Simulation summary

compound; symmetry; case; method; remark; result; experiment
P2Se5; P-1; spin-unpolarized; r2SCAN; -; "volumetric mass density 3.41 g/cm³; cohesive energy 2.79 eV atom⁻¹"; -
Sc6In2O; P-3m1; -; r2SCAN+rVV10; -; "volumetric mass density 4.77 g/cm³; formation energy with respect to competing phases -4 meV/atom; cohesive energy 4.81 eV atom⁻¹; Fermi-level density of states 0.53 per eV per atom"; -
NaAgFe2S4; P21; -; r2SCAN; -; "volumetric mass density 3.52 g/cm³; formation energy with respect to competing phases 7 meV/atom; cohesive energy 3.81 eV atom⁻¹"; -
Ca2ScS3; P-3m1; -; r2SCAN; -; "volumetric mass density 2.93 g/cm³; formation energy with respect to competing phases 41 meV/atom; cohesive energy 5.14 eV atom⁻¹; Fermi-level density of states 0.28 per eV per atom"; -
CsNbN2; Fd-3m; -; r2SCAN; -; "volumetric mass density 4.79 g/cm³; formation energy with respect to competing phases 9 meV/atom; cohesive energy 5.18 eV atom⁻¹"; -
amorphous Al–Si–O–N (31.8 at.% Al, 8.4 at.% Si, 50.2 at.% O and 9.6 at.% N); -; -; r2SCAN+rVV10; a learned potential made the glass; "gravimetric density 3.064 g/cm³; E 164.642 GPa; average cation coordination number 4.410; mean nearest-neighbour bond distance 1.792 Å; ΔE_form -2.821 eV atom⁻¹"; -
Ta2V3Si; P63/mmc; -; r2SCAN; -; "volumetric mass density 10.32 g/cm³; formation energy with respect to competing phases 36 meV/atom; cohesive energy 6.14 eV atom⁻¹; Fermi-level density of states 0.90 per eV per atom"; -
Ac2Au3Zn; Fmmm; -; r2SCAN; -; "volumetric mass density 11.85 g/cm³; formation energy with respect to competing phases -8 meV/atom; cohesive energy 3.97 eV atom⁻¹; Fermi-level density of states 0.48 per eV per atom"; -
Ta3Se4; P63/m; -; r2SCAN; -; "volumetric mass density 9.38 g/cm³; formation energy with respect to competing phases -5 meV/atom; cohesive energy 5.69 eV atom⁻¹; Fermi-level density of states 0.42 per eV per atom"; -
Cs2UO2(NO3)4; P21/c; -; r2SCAN+rVV10; -; "volumetric mass density 4.12 g/cm³; formation energy with respect to competing phases -7 meV/atom; cohesive energy 4.46 eV atom⁻¹"; -
Cs2RbBiTe3; Pnma; -; r2SCAN+rVV10; -; "volumetric mass density 4.50 g/cm³; formation energy with respect to competing phases 37 meV/atom; cohesive energy 2.72 eV atom⁻¹"; -
zinc-blende BP; F-43m; -; r2SCAN+rVV10; -; "volumetric mass density 2.98 g/cm³; cohesive energy 5.42 eV atom⁻¹"; density 2.97 g/cm³ (sphalerite, theoretical (X-ray) density), cohesive energy 5.04 eV per atom (heats of formation)
Tl3In3Se2S4; C2/m; -; r2SCAN; -; "volumetric mass density 6.82 g/cm³; formation energy with respect to competing phases 14 meV/atom; cohesive energy 3.21 eV atom⁻¹"; -
amorphous Ni4P; -; -; r2SCAN; a learned potential made the glass; specific mass 8.20 g/cm³; -
Ta3NbW; C2/m; -; r2SCAN; -; "volumetric mass density 15.55 g/cm³; formation energy with respect to competing phases 16 meV/atom; cohesive energy 7.69 eV atom⁻¹; Fermi-level density of states 1.07 per eV per atom"; -
Sn4Hf3ZrS12; Pm; -; r2SCAN; -; "volumetric mass density 5.005 g/cm³; mean nearest-neighbour (NN) spacing 2.550 Å; a-axis lattice constant 9.401 Å; cell length b 3.711 Å; c-axis length 14.13 Å; lattice angle β of the conventional cell 90.13 °"; -